First-principles data

According to r2SCAN+D4, K3Cu3P2 (space group R-3m) has a unit cell volume (hexagonal axes, Z = 3) of 545.0 Å³.
According to DFT-r2SCAN, Sc2GaTe (space group Cmcm) has a unit cell volume of 361.6 Å³, a number of formula units Z of 4 and a volume per atom of 22.60 Å³.
At the N12 level, CsCN (space group Pmmn) shows a unit cell volume (6 atoms) of 189.7 Å³.
At the r2SCAN+rVV10 level, BeSiB2As4 (space group I-4) shows a unit cell volume of 257.1 Å³ and a number of formula units Z of 2.